Within HSE06 + SOC, holes in Ag2GeTe2Se in Cmc21 is found to have a highest power factor over relaxation time (300 K) of 10 ×10¹⁰ W/(m K² s), a highest power factor over relaxation time (600 K) of 21 ×10¹⁰ W/(m K² s) and a highest power factor over relaxation time (900 K) of 29 ×10¹⁰ W/(m K² s). Within r2SCAN + SOC, p-type carriers in monoclinic bismuth(III) oxide is found to have a highest power factor over relaxation time (300 K) of 8.0 ×10¹⁰ W/(m K² s), a highest power factor over relaxation time (600 K) of 21 ×10¹⁰ W/(m K² s) and a highest power factor over relaxation time (900 K) of 29 ×10¹⁰ W/(m K² s). Electrons in CuPt-ordered GaAlAs2 in R3m was studied in r2SCAN + SOC, where its highest power factor over relaxation time (with a coefficient of at least 100 microvolt per K, 300 K) equals 1.2 ×10¹⁰ W/(m K² s) and its highest power factor over relaxation time (with a coefficient of at least 100 microvolt per K, 600 K) equals 40 ×10¹⁰ W/(m K² s). Within HSE06 + SOC, mobile electrons in ε-indium(III) sulfide is found to have a highest power factor over relaxation time (300 K) of 1.3 ×10¹⁰ W/(m K² s), a highest power factor over relaxation time (600 K) of 3.6 ×10¹⁰ W/(m K² s) and a highest power factor over relaxation time (900 K) of 6.5 ×10¹⁰ W/(m K² s). P-type carriers in BeS4Zn3 in I-42m was studied in HSE06 + SOC, where its highest power factor over relaxation time (with a coefficient of at least 100 microvolt per K, 300 K) equals 16 ×10¹⁰ W/(m K² s). P-type carriers in ErNaS2 in R-3m was studied in r2SCAN + SOC, where its highest power factor over relaxation time (with a coefficient of at least 100 microvolt per K, 300 K) equals 12 ×10¹⁰ W/(m K² s). Within r2SCAN + SOC, holes in beta-PbO in Pbcm is found to have a highest power factor over relaxation time (300 K) of 21 ×10¹⁰ W/(m K² s), a highest power factor over relaxation time (600 K) of 42 ×10¹⁰ W/(m K² s) and a highest power factor over relaxation time (900 K) of 54 ×10¹⁰ W/(m K² s). Mobile electrons in Ag2S4SiZn in Pmn2_1 was studied in r2SCAN + SOC, where its highest power factor over relaxation time (300 K) equals 1.9 ×10¹⁰ W/(m K² s), its highest power factor over relaxation time (600 K) equals 5.3 ×10¹⁰ W/(m K² s) and its highest power factor over relaxation time (900 K) equals 9.4 ×10¹⁰ W/(m K² s).